{"compound": "NbRh3Bi12", "space_group": "R-3", "method": "r2SCAN", "volume of the unit cell (hexagonal axes, Z = 3) [Å³]": 1423}
{"compound": "triclinic C4H6O2Se2", "space_group": "#2", "method": "r2SCAN+rVV10", "volume of the unit cell [Å³]": 314.6, "number of formula units Z": 2, "volume per atom [Å³]": 11.23}
{"compound": "orthorhombic ZrHf3Si4", "space_group": "#25", "method": "PET-OMAD-S (machine-learned potential)", "volume of the unit cell [Å³]": 138.7, "number of formula units Z": 1}
{"compound": "tetragonal Ti5TaSn2", "space_group": "#139", "method": "r2SCAN", "volume of the unit cell (Z = 2) [Å³]": 289.6}